First-principles data

Q: What does r2SCAN+rVV10 give for KRbLaYTeS3 (space group Pm)?
A: The volume of the conventional unit cell is 243.3 Å³ and the number of formula units Z is 1.

Task: estimate the r²SCAN result for Sc6Te2Se (space group C2/m).
Answer: conventional cell volume (18 atoms) 410.2 Å³

Task: estimate the r²SCAN result for the Au-Cu-Sn compound AuCu5Sn2 (space group Pmm2).
Answer: volume of the conventional unit cell (8 atoms) 119.9 Å³

Q: What does r²SCAN give for barium osmium oxide (BaOs2O6) (space group Fm-3m)?
A: The conventional cell volume is 471.2 Å³ and the number of formula units Z is 4.

Q: What does r²SCAN give for Rb5TlO4 (space group Cmc21)?
A: The unit cell volume is 987.2 Å³ and the number of atoms in the cell is 40.

Q: What does GGA-PBEsol give for CaPbTe2 (space group R-3m)?
A: The unit cell volume (hexagonal axes, Z = 3) is 391.5 Å³.

Task: estimate the r2SCAN+rVV10 result for wurtzite ZnS (space group P63mc).
Answer: cell volume V (4 atoms) 77.44 Å³

Q: What does MACE-MPA-0 (machine-learned potential) give for cubic perovskite potassium bismuthate?
A: The volume of the conventional unit cell is 79.93 Å³ and the number of atoms in the cell is 5.

Task: estimate the r2SCAN+U result for GdCu3Mn4O12 (space group Im-3).
Answer: unit cell volume 384.4 Å³ and number of formula units Z 2

Task: estimate the r²SCAN result for As1 F1 K2 Mn1 (space group P4/nmm).
Answer: unit cell volume 235.0 Å³ and number of formula units Z 2

Task: estimate the r²SCAN result for cristobalite silicon dioxide (space group P41212).
Answer: cell volume V (Z = 4) 170.9 Å³ and volume per atom 14.24 Å³

Task: estimate the GGA-PBEsol result for the Ag-Cu compound Ag3Cu2 (space group P4/mmm).
Answer: volume of the unit cell (Z = 2) 145.5 Å³